Computed values

* AgCdAlSe3 (space group Cm): PET-OMat-S (machine-learned potential) unit-cell volume 322.2 Å³, number of atoms in the cell 12, volume per atom 26.85 Å³
* hexagonal GeO$_2$: rigid-ion Morse (force field) conventional cell volume (Z = 3) 149.6 Å³, volume per atom 16.62 Å³
* GdIn$_3$O$_6$ (space group Ia$\bar{3}$, No. 206): r²SCAN unit cell volume (80 atoms) 1104 Å³
* pyrite-type MgO$_2$: r²SCAN unit cell volume (12 atoms) 112.4 Å³
* CrSi2-type TaGe$_2$: optB86b-vdW volume of the conventional unit cell (Z = 3) 144.9 Å³
* Ga$_2$SiS (space group P$\bar{4}$m2, No. 115): HSE06 volume of the unit cell (4 atoms) 87.36 Å³
* TlSrNbS$_4$ (space group P2$_1$/m, No. 11): r2SCAN+rVV10 cell volume 391.3 Å³, number of atoms in the cell 14
* B$_2$Te$_5$ (space group I4/m, No. 87): PET-OMAD-S (machine-learned potential) cell volume 354.5 Å³, number of formula units Z 2
* CuO (space group P4/nmm, No. 129): rev-vdW-DF2 volume of the conventional unit cell (Z = 2) 47.28 Å³
* Ti$_2$NbTa$_2$C$_5$ (space group R3m, No. 160): PBE volume of the unit cell (hexagonal axes, 30 atoms) 325.4 Å³
* CaTh(AsO4)2 (space group I-4): r²SCAN unit-cell volume 298.6 Å³, number of atoms in the cell 24, volume per atom 12.44 Å³
* C4H3BrClN3 (space group P21/c): r2SCAN+rVV10 unit cell volume 619.2 Å³, number of formula units Z 4, volume per atom 12.90 Å³
* CsLiPtF6 (space group P312): PBEsol+U unit cell volume 159.2 Å³, number of formula units Z 1
* CuNbBr6 (space group R-3): r2SCAN+D4 volume of the conventional unit cell (hexagonal axes, Z = 3) 631.7 Å³
* Ag$_3$Cu$_2$NiSb$_2$ (space group Amm2, No. 38): PET-OMat-S (machine-learned potential) (remark: doubtful: it relaxed to a cell whose proportions differ from the given one's by over 8%) unit cell volume (16 atoms) 278.1 Å³
* Nb$_4$Sn$_3$ (space group I4/mmm, No. 139): r²SCAN volume of the conventional unit cell 274.7 Å³, number of formula units Z 2
* AgIn$_2$Ga (space group P4/mmm, No. 123): r²SCAN cell volume V 84.72 Å³, number of formula units Z 1, volume per atom 21.18 Å³
* D022 VAl$_3$: PW91 cell volume (8 atoms) 118.7 Å³
* Sc$_3$Ti$_{13}$C$_8$ (space group Pm$\bar{3}$m, No. 221): r²SCAN conventional cell volume (48 atoms) 663.8 Å³
* PbHfO$_2$S (space group P4/mmm, No. 123): MACE-MPA-0 (machine-learned potential) cell volume 89.81 Å³, number of formula units Z 1, volume per atom 17.96 Å³
* NpS (space group Pm$\bar{3}$m, No. 221): PBEsol cell volume (Z = 1) 36.85 Å³
* Y4CuIn (space group P21/m): r²SCAN volume of the conventional unit cell (12 atoms) 324.2 Å³
* TbCr6Ge6 (space group P6/mmm): PBE cell volume (13 atoms) 188.2 Å³, volume per atom 14.48 Å³
* PtAu (space group Pm-3m): LAK volume of the conventional unit cell (Z = 1) 35.21 Å³